First-principles data

1. Co2Ba2ClF7 (P21/m): HSE computed minimum vertical gap between the valence and conduction bands 5.01 eV
2. AlGaAgP5 (I-4): r²SCAN computed minimum vertical gap between the valence and conduction bands 1.40 eV
3. Mg4Nb2O9 (P-3c1): HSE computed minimum vertical gap between the valence and conduction bands 5.38 eV, bandgap calculated with spin–orbit coupling (SOC) 5.36 eV, calculated density 4.41 g/cm3, energy above the lowest-energy combination of other phases -21 meV/atom
4. Fe2CuCaBa2F14 (C2/c): r²SCAN+U computed minimum vertical gap between the valence and conduction bands 3.36 eV
5. ScYS3 (Pnma): HSE computed minimum vertical gap between the valence and conduction bands 1.12 eV, bandgap calculated with spin–orbit coupling (SOC) 1.12 eV
6. ZnKAs (P63/mmc): HSE computed minimum vertical gap between the valence and conduction bands 1.24 eV, bandgap calculated with spin–orbit coupling (SOC) 1.14 eV
7. C6H4N2Se (P21/c): HSE computed minimum vertical gap between the valence and conduction bands 4.28 eV, bandgap calculated with spin–orbit coupling (SOC) 4.28 eV
8. Cd2Nb2O7 (Fd-3m): r²SCANh computed minimum vertical gap between the valence and conduction bands 3.85 eV, calculated density 6.24 g/cm3 [experiment: density = 6.2 g/cm³ (cubic)]
9. AgLaBaSeS2 (Cmcm): HSE computed minimum vertical gap between the valence and conduction bands 2.71 eV, bandgap calculated with spin–orbit coupling (SOC) 2.49 eV
10. Y2LaLi3Te6 (C2/m): HSE computed minimum vertical gap between the valence and conduction bands 2.20 eV, bandgap calculated with spin–orbit coupling (SOC) 1.31 eV, computed lowest direct bandgap including spin-orbit interaction 2.08 eV
11. SmPr2Cs3Se6 (C2/m): HSE (remark: 4f levels left out) computed minimum vertical gap between the valence and conduction bands 2.94 eV
12. NpHTeI (R3m): HSE computed minimum vertical gap between the valence and conduction bands 0.55 eV
13. C9H20Cl2O4Ti (P-1): HSE computed minimum vertical gap between the valence and conduction bands 4.18 eV, bandgap calculated with spin–orbit coupling (SOC) 4.18 eV
14. IrBiO3 (Pnma): r²SCAN+rVV10 computed minimum vertical gap between the valence and conduction bands 1.11 eV
15. Li3V2O10P2 (P-1): r²SCAN+U computed minimum vertical gap between the valence and conduction bands 1.00 eV
16. AuLaBa2O6 (Fm-3m): r²SCAN computed minimum vertical gap between the valence and conduction bands 2.33 eV, bandgap calculated with spin–orbit coupling (SOC) 2.25 eV